Computed values

We ran DFT-r2SCAN on orthorhombic InPO4 (indium phosphate) (#62) and found that its maximum polar-mode LO frequency ω_LO is 1193 cm^-1. We ran r²SCAN and r²SCAN+rVV10 on tetragonal Cu2WTe4 (#121) and found that its maximum polar-mode LO frequency ω_LO is 247 cm^-1. When monoclinic Y2Si2O7 (yttrium disilicate) (#11) is calculated with DFT-r2SCAN, the maximum polar-mode LO frequency ω_LO is 1106 cm^-1. We ran DFT-r2SCAN on ε-vanadyl phosphate (#9) and found that its maximum polar-mode LO frequency ω_LO is 1202 cm^-1. When cubic Sr6ZrO8 (#225) is calculated with DFT-r2SCAN, the maximum polar-mode LO frequency ω_LO is 527 cm^-1. We ran DFT-r2SCAN on monoclinic Y2Mo4O15 (#14) and found that its maximum polar-mode LO frequency ω_LO is 999 cm^-1. When orthorhombic Bi(HSeO3)(SeO3) (#36) is calculated with r²SCAN and r²SCAN+rVV10, the maximum polar-mode LO frequency ω_LO is 3697 cm^-1. When orthorhombic LaP3O9 (lanthanum metaphosphate) (#20) is calculated with DFT-r2SCAN, the maximum polar-mode LO frequency ω_LO is 1353 cm^-1.